RbInI2 (R-3m, #166) was studied in HSE06, where its theoretical least direct gap equals 3.22 eV, its theoretical band gap with spin-orbit coupling equals 3.11 eV and its theoretical least direct gap with spin-orbit coupling equals 3.11 eV.
Within r²SCAN, rubidium tetraperoxotantalate (I-42m, #121) is found to have a largest longitudinal e of 0.21 C/m², a largest longitudinal d of 8.6 pC/N, a largest shear d of 26.7 pC/N, a size of hydrostatic d of 0.0 pC/N, a largest longitudinal g of 119 mV m/N and a largest thickness coupling k2 of 1.3 %.
SrHg5 (C2/m) was studied in r²SCAN, where its formation energy equals -0.34 eV/atom.
Within r2SCAN+rVV10, Zn2MnTe3 (P3m1, #156) is found to have a bulk over shear modulus of 2.51, a longitudinal sound speed of 3.70 km/s, a transverse sound speed of 1.89 km/s, a mean sound speed of 2.11 km/s, a Debye temperature of 205 K and a minimum lattice thermal conductivity of 0.44 W/(m K).
TiFeBe4 (F-43m, #216) was studied in r²SCAN, where its shear modulus equals 149 GPa and its Young's modulus equals 328 GPa.
Na(CH4ON2)Cl·H2O (C2, #5) was studied in HSE06, where its electronic permittivity equals 2.27, its refractive index equals 1.51, its birefringence equals 0.081, its reflectance below the gap equals 0.041 and its electronic polarisability equals 9.87 Å³ per formula unit.
Within r²SCAN, PtAuGa2 (C2/m, #12) is found to have a field gradient Vzz (Ga) of 4.40 ×10²¹ V/m², a field gradient's asymmetry (Ga) of 0.13, a quadrupole coupling size (Ga) of 18.2 MHz and a highest NQR line (Ga) of 9.13 MHz.
Within r²SCAN, ZrV5P3 (P21/m, #11) is found to have a states at the Fermi level of 0.43 per eV per atom.
Within r2SCAN+rVV10, KMo3S3 (P63/m) is found to have a mean Bader charge (K) of 0.83 e, a mean Bader charge (Mo) of 0.76 e and a mean Bader charge (S) of -1.04 e.
Mn2PtAl (I-4m2, #119) was studied in r²SCAN, where its states at the Fermi level per eV per atom of its element (Mn 3d) equals 0.55, its states at the Fermi level per eV per atom of its element (Pt 5d) equals 0.16 and its states at the Fermi level per eV per atom of its element (Al 3p) equals 0.26.
Within r2SCAN+rVV10 shifted to the HSE06 gap, Fr2PdPo2 (Immm) is found to have a theoretical onset above band gap of 0.81 eV, an onset of direct absorption at 10 per μm of 1.78 eV and an efficiency of an ideal solar cell 0.5 μm thick by direct absorption of 11.7 %.
Within r²SCAN, ordered Ta0.5Nb0.5 (Cmmm, #65) is found to have a mean Bader charge (Ta) of -0.12 e and a mean Bader charge (Nb) of 0.12 e.
Within r2SCAN+rVV10, ZnTe(110)/CaSe(100) is found to have a work of separation of 0.390 J/m², a shortest distance across of 2.55 Å and an interface dipole of 0.938 eV.
A dilute Mo solute in W2C (Pbcn) was studied in r²SCAN (remark: it replaces W; with a chemical potential of 0.0 eV for the replaced atom), where its heat of solution from its element equals -0.24 eV.
ZrTi2Al4 (I4/mmm, #139) was studied in optB88-vdW, where its formation energy equals -0.45 eV/atom.
UPt2 (Cmcm, #63) was studied in r²SCAN, where its mean Bader basin volume (U) equals 18.5 Å³ and its mean Bader basin volume (Pt) equals 20.3 Å³.
Li2AcUF8 (I-4, #82) was studied in r2SCAN+U, where its magnetisation equals 0.21 T.
Mg3Al2N4 (C2/c, #15) was studied in r²SCAN, where its electron mass (along b) equals 0.29 m_e, its electron mass (at 14° from the normal to the ab plane) equals 0.30 m_e and its electron mass (at 14° from a) equals 0.31 m_e.
Within r²SCAN, YNiCu2 (R3m, #160) is found to have an electrons per atom (filled shells, Y 4d) of 2.2, a band centre from the Fermi level (filled shells, Y 4d) of -2.43 eV, an electrons per atom (filled shells, Ni 3d) of 9.0, a band centre from the Fermi level (filled shells, Ni 3d) of -1.67 eV, an electrons per atom (filled shells, Cu 3d) of 9.7 and a band centre from the Fermi level (filled shells, Cu 3d) of -3.24 eV.
Sc3AsTe3 (P21/m, #11) was studied in r2SCAN+rVV10, where its rms displacement along one axis at 0 K (Sc) equals 0.048 Å, its rms displacement along one axis at 0 K (As) equals 0.040 Å and its rms displacement along one axis at 0 K (Te) equals 0.039 Å.
Hf2Ga3Al3 (Pmmm) was studied in r²SCAN, where its theoretical band gap equals 0.00 eV.
Within r2SCAN+SOC, SrYCuTe2S (Cmcm, #63) (remark: The undoped crystal's own electrons and holes change the coefficient by 10 μV/K or more up to 10¹⁸ per cm³ at 900 K, and the second set's often at heavier doping and lower temperature too. Those values hang on the gap, and on giving electrons and holes the same relaxation time. r2SCAN usually makes a gap too narrow. HSE06 gives these bands a gap of 1.04 eV) is found to have a undoped conductivity over relaxation time (600 K) of 0.0038 ×10¹⁸ per Ω m s and a undoped conductivity over relaxation time (900 K) of 0.071 ×10¹⁸ per Ω m s.
Within r²SCAN, TiCu4Al (P3m1, #156) is found to have a shear modulus of 51 GPa and a Young's modulus of 138 GPa.
Within r2SCAN+U, NiU2O6 (P321) is found to have an electron mass (in the ab plane) of 22 m_e and an electron mass (along c) of 11 m_e.
Li8ZrO6 (R-3, #148) was studied in HSE06, where its theoretical band gap equals 6.65 eV.
Tl3Mn2I8 (C2/m, #12) was studied in r2SCAN+U+rVV10, where its site moments (Mn) equals 4.47 μB.
Rb2Li2PuSe4 (C2/m, #12) was studied in HSE06, where its theoretical band gap equals 1.41 eV.
A neutral vacancy on the Sr sublattice in SrCa2Au (P4/mmm, #123) (vs. pure elements, 32 atoms/cell) was studied in r2SCAN+SOC, where its formation energy equals 0.45 eV.
A Si dopant on a Ga site in ordered CuGaTe0.5S1.5 (C2, #5) (Δμ at the growth limit of lowest defect ΔHf) was studied in r2SCAN with HSE06 band edges (remark: further charges may be stable), where its formation energy with Fermi level in mid gap equals 0.69 eV.
Within PBEsol+DMFT at 600 K with a fixed double counting, paramagnetic, with an assumed rate for phonons, Ca2HoBiMn4O12 (Pm, #6) (double counting: fixed, bands: pbesol, kelvin: 600) is found to have a paramagnet's resistivity at 600 K by DMFT of 494 μΩ cm and a paramagnet's Seebeck coefficient at 600 K by DMFT of -15.8 μV/K.
U2Sn2S7 (Imm2) was studied in r²SCAN, where its formation energy equals -1.09 eV/atom.
Ta3VMo4 (P4/mmm, #123) was studied in r²SCAN, where its states at Fermi level with spin-orbit coupling equals 0.63 per eV per atom.